Computed values

According to r2SCAN, NaLi₂GdBi₂ intermetallic (space group #164) has a magnetic moment of 0.00 μB per atom. According to r²SCAN+U, the vanadium oxide VO₂ (space group #87) has a V local moment of 0.80 μB. At the r²SCAN+rVV10 level, NiAsS (space group #198) shows an average DOS within approximately ±0.4 eV of the Fermi level of 0.496 states/eV per atom. At the PBEsol level, the titanium tungsten germanide Ti₄WGe₃ (space group #140) shows an average DOS within approximately ±0.4 eV of the Fermi level of 0.764 states/eV per atom, a G_VRH of 84.09 GPa, a modulus of elasticity (Hill average) of 215.9 GPa, a C11 of 329.7 GPa, a C12 of 109.7 GPa and a C13 of 76.83 GPa. At the r²SCAN shifted to the HSE06 gap level, LiErP₄O₁₂ (space group #15) (remark: 4f levels left out) shows a photon energy at which the direct absorption coefficient reaches 1 μm⁻¹ of 8.63 eV, a calculated absorption onset relative to the band gap of 0.54 eV, a photon energy at which the direct absorption coefficient reaches 10 μm⁻¹ of 9.16 eV, a direct optical absorption coefficient α at λ = 589 nm of 0.00 per μm and an ideal solar conversion efficiency of a 0.5 micron thick PV cell without phonon-assisted absorption of 0.0 %. According to PBEsol, the scandium aluminum nitride ScAl₅N₆ (space group #156) (remark: doubtful) has a reciprocal of the direction-averaged inverse hole effective mass of 1.403 m₀. At the r²SCAN+rVV10 level, C12H15ClN4O3 (space group P-1) shows an E_above_hull of 206 meV/atom, a cohesive energy (E_coh) of 4.75 eV atom⁻¹ and a volumetric mass density of 1.53 g/cm^3. At the r2SCAN level, NiCu intermetallic (space group #194) shows a Ni-site Vzz of -4.83 ×10²¹ V/m², an asymmetry parameter of the electric field gradient at Ni of 0.00, a magnitude of the Ni quadrupole coupling constant of 18.9 MHz, a position of the highest-frequency peak in the nickel NQR spectrum of 9.45 MHz, a Cu-site Vzz of -0.62 ×10²¹ V/m² and an asymmetry parameter of the electric field gradient at Cu of 0.00. At the r²SCAN+rVV10 level, P21/m TaSe3(10-1) on Im-3m Ta(110) shows a work of separation of 2.48 J m⁻², a minimum atom–atom distance between film and substrate of 2.46 angstrom and a ΔΦ (TaSe₃ relative to Ta) of 0.260 eV. According to r2SCAN, ScPd₃Ga₃ intermetallic (space group #148) has an average partial charge on scandium by Bader partitioning of 1.61 e, an average partial charge on palladium by Bader partitioning of -0.81 e and an average partial charge on gallium by Bader partitioning of 0.27 e. According to HSE06, PbB₂O₃F₂ (space group #157) has a calculated minimum direct energy gap of 6.95 eV, a bandgap calculated with spin–orbit coupling (SOC) of 6.11 eV and a calculated lowest direct energy gap with spin–orbit effects of 6.29 eV. At the SG4 level, MgPb4SSe4 (space group I4/m) (-1% biaxial strain in the (001) plane) shows a cell volume per atom of 25.8 Å3/atom. According to HSE06, the lithium scandium niobium oxide LiSc₂NbO₆ (space group #146) has a calculated minimum vertical band gap of 5.629 eV. At the r2SCAN level, CuAlSeS (space group #9) shows a C44 of 48.4 GPa, a C55 of 48.4 GPa, a C66 of 22.6 GPa, a C15 of -0.9 GPa, a C25 of 1.9 GPa and a C35 of 0.3 GPa. According to HSE06, C₅H₃Br₂N (space group #62) has a calculated minimum direct energy gap of 4.64 eV and a bandgap calculated with spin–orbit coupling (SOC) of 4.52 eV. According to r2SCAN, the strontium palladium antimonide Sr₂Pd₆Sb₃ (space group #189) has a magnitude of the Sb quadrupole coupling constant of 55.3 MHz and a position of the highest-frequency peak in the antimony NQR spectrum of 16.3 MHz.